DFT results

* La3InS6 [P21212], at 300 K: r2SCAN median free path (heat carriers) 16 nm, median speed (heat carriers) 2.0 km/s, median lifetime (heat carriers) 8.6 ps
* N2 O3 Zr3 [Cmcm, #63], 300 K: r2SCAN median free path (heat carriers) 91 nm, median speed (heat carriers) 3.6 km/s, median lifetime (heat carriers) 21 ps
* CrGeNbO6 [P42nm], at 600 K: r²SCAN+U median free path (heat carriers) 15 nm, median speed (heat carriers) 4.1 km/s, median lifetime (heat carriers) 3.3 ps
* As1 Cr1 O6 V1 [P42nm, #102], 600 K: r²SCAN+U median free path (heat carriers) 34 nm, median speed (heat carriers) 4.8 km/s, median lifetime (heat carriers) 5.6 ps
* Ag3 S4 Ta1 [P-43m, #215], 300 K: r²SCAN+rVV10 median free path (heat carriers) 60 nm, median speed (heat carriers) 1.6 km/s, median lifetime (heat carriers) 37 ps
* Al1 Cr2 [I4/mmm, #139], 300 K: r2SCAN median free path (heat carriers) 59 nm, median speed (heat carriers) 3.6 km/s, median lifetime (heat carriers) 18 ps
* marcasite-type OsSb2, 600 K: r2SCAN median free path (heat carriers) 31 nm, median speed (heat carriers) 2.3 km/s, median lifetime (heat carriers) 14 ps
* Cr1 Ga1 O8 Pt2 [Cmmm, #65], 600 K: r2SCAN median free path (heat carriers) 32 nm, median speed (heat carriers) 3.7 km/s, median lifetime (heat carriers) 8.1 ps
* La1 S3 Sc1 [Pnma, #62], 600 K: r2SCAN median free path (heat carriers) 12 nm, median speed (heat carriers) 2.5 km/s, median lifetime (heat carriers) 5.5 ps
* Ba2BiFeS5 [Pnma], at 300 K: r²SCAN+rVV10 median free path (heat carriers) 34 nm, median speed (heat carriers) 1.9 km/s, median lifetime (heat carriers) 18 ps
* O1 Sn1 [Pmn21, #31], 600 K: r²SCAN+rVV10 median free path (heat carriers) 52 nm, median speed (heat carriers) 2.1 km/s, median lifetime (heat carriers) 21 ps
* VAsO4 [P21/c], at 300 K: r2SCAN median free path (heat carriers) 1.5 nm, median speed (heat carriers) 2.4 km/s, median lifetime (heat carriers) 0.71 ps
* As1 Cr1 Mn1 O6 [P42nm, #102], 300 K: r²SCAN+U median free path (heat carriers) 100 nm, median speed (heat carriers) 4.6 km/s, median lifetime (heat carriers) 20 ps
* Nb3 O6 Zr1 [R-3, #148], 600 K: r2SCAN median free path (heat carriers) 49 nm, median speed (heat carriers) 3.5 km/s, median lifetime (heat carriers) 12 ps
* Mo1 O6 Sr3 [R-3, #148], 300 K: r2SCAN median free path (heat carriers) 68 nm, median speed (heat carriers) 2.7 km/s, median lifetime (heat carriers) 22 ps
* AgCuAl2Te4 [I-42m], at 300 K: r²SCAN+rVV10 median free path (heat carriers) 66 nm, median speed (heat carriers) 1.7 km/s, median lifetime (heat carriers) 34 ps